{"compound": "beta-zinc diphosphide", "space_group": "P21/c", "method": "DFT-r2SCAN", "cell volume [Å³]": 470.9, "number of atoms in the cell": 24}
{"compound": "CaPdCuGa2 intermetallic", "space_group": "I-4m2", "method": "DFT-PBEsol", "cell volume (Z = 2) [Å³]": 180.1, "volume per atom [Å³]": 18.01}
{"compound": "GeSiO4", "space_group": "Pc", "method": "CHGNet 0.3.0 (machine-learned potential)", "cell volume [Å³]": 186.6, "number of atoms in the cell": 12}
{"compound": "LaCo3Cu2 intermetallic", "space_group": "P6/mmm", "method": "DFT-r2SCAN", "cell volume [Å³]": 89.58, "number of atoms in the cell": 6}
{"compound": "Ca3Y intermetallic", "space_group": "Cmmm", "method": "PET-OMAD-S (machine-learned potential)", "cell volume [Å³]": 295.4, "number of atoms in the cell": 8}
{"compound": "CaLaMg", "space_group": "I4mm", "method": "DFT-PBEsol", "cell volume [Å³]": 195.7, "number of atoms in the cell": 6}
{"compound": "C10H8N2", "space_group": "P21/c", "method": "r2SCAN+rVV10", "cell volume [Å³]": 402.7, "number of formula units Z": 2}
{"compound": "double perovskite Sr2ScMoO6", "method": "DFT-r2SCAN", "cell volume (Z = 2) [Å³]": 257.0}
{"compound": "As8Te3S9", "space_group": "P-1", "method": "HSE06+D3", "cell volume [Å³]": 897.6, "number of formula units Z": 2}
{"compound": "Y2AuIr intermetallic", "space_group": "Fm-3m", "method": "SCAN+rVV10", "cell volume [Å³]": 333.2, "number of formula units Z": 4, "volume per atom [Å³]": 20.83}
{"compound": "Sm2O2Te", "space_group": "I4/mmm", "method": "DFT-r2SCAN", "cell volume (10 atoms) [Å³]": 208.6, "volume per atom [Å³]": 20.86}
{"compound": "Zr4S4Se3Te", "space_group": "P3m1", "method": "DFT (LDA)", "cell volume [Å³]": 270.7, "number of atoms in the cell": 12, "volume per atom [Å³]": 22.56}
{"compound": "InAl4AsSb4", "space_group": "R3m", "method": "r2SCAN+D3(BJ)-ATM", "cell volume (hexagonal axes) [Å³]": 864.7, "number of formula units Z": 3}
{"compound": "TiCrIr6 intermetallic", "space_group": "P-6m2", "method": "DFT-HSE06", "cell volume (8 atoms) [Å³]": 109.3}
{"compound": "BaLa2ZnS5", "space_group": "I4/mcm", "method": "r2SCAN+D4", "cell volume (36 atoms) [Å³]": 866.7, "volume per atom [Å³]": 24.08}
{"compound": "ScAlGaN3", "space_group": "P3m1", "method": "DFT-r2SCAN", "cell volume [Å³]": 58.34, "number of atoms in the cell": 6}
{"compound": "TaNbCSe2", "space_group": "C2/m", "method": "BEEF-vdW", "cell volume [Å³]": 370.8, "number of atoms in the cell": 20}
{"compound": "yttrium ruthenium arsenide YRu2As2", "space_group": "I4/mmm", "method": "DFT-r2SCAN", "cell volume [Å³]": 174.6, "number of formula units Z": 2}
{"compound": "MgZrIrTl", "space_group": "F-43m", "method": "DFT-r2SCAN", "cell volume (Z = 4) [Å³]": 292.7, "volume per atom [Å³]": 18.29}
{"compound": "double perovskite lanthanum magnesium titanate", "method": "DFT-r2SCAN", "cell volume [Å³]": 244.2, "number of formula units Z": 2}
{"compound": "tin silicide SnSi3", "space_group": "R3m", "method": "GFN1-xTB (tight binding)", "cell volume (hexagonal axes) [Å³]": 289.5, "number of formula units Z": 3, "volume per atom [Å³]": 24.12}
{"compound": "Ca3Au2AgTl3", "space_group": "P-62m", "method": "DFT-PBEsol", "cell volume [Å³]": 213.9, "number of atoms in the cell": 9}
{"compound": "cadmium mercury zinc selenide CdHg3ZnSe5", "space_group": "Imm2", "method": "DFT-PBEsol", "cell volume [Å³]": 548.7, "number of atoms in the cell": 20}
{"compound": "Zr2N", "space_group": "P42/mnm", "method": "DFT-PBEsol", "cell volume (Z = 2) [Å³]": 94.47}
{"compound": "Hf8N8Te9", "space_group": "R-3m", "method": "DFT-r2SCAN", "cell volume (hexagonal axes, Z = 3) [Å³]": 1538, "volume per atom [Å³]": 20.51}
{"compound": "W2TiC2Si", "space_group": "Cm", "method": "SevenNet-l3i5 (machine-learned potential)", "remark": "doubtful: it relaxed to a cell whose proportions differ from the given one's by over 8%", "cell volume (12 atoms) [Å³]": 143.4}
{"compound": "lutetium indium nitride LuInN2", "space_group": "P4/mmm", "method": "DFT-PBEsol", "cell volume (Z = 1) [Å³]": 52.20, "volume per atom [Å³]": 13.05}
{"compound": "Ni2GeTe5", "space_group": "P-3m1", "method": "r2SCAN+rVV10", "cell volume (Z = 10) [Å³]": 1913}
{"compound": "O1-NiO2", "space_group": "P-3m1", "method": "PBE+D3(BJ)", "cell volume [Å³]": 30.19, "number of atoms in the cell": 3}
{"compound": "Ti2Pt2SnPb", "space_group": "P-4m2", "method": "MACE-MPA-0 (machine-learned potential)", "cell volume [Å³]": 124.1, "number of formula units Z": 1}
{"compound": "lead ruthenium oxide PbRuO3", "space_group": "I4/mcm", "method": "SevenNet-0 (machine-learned potential)", "cell volume [Å³]": 255.0, "number of formula units Z": 4}
{"compound": "uranium silver phosphide UAgP2", "space_group": "I4/mmm", "method": "PET-OMat-S (machine-learned potential)", "cell volume [Å³]": 288.9, "number of atoms in the cell": 16, "volume per atom [Å³]": 18.06}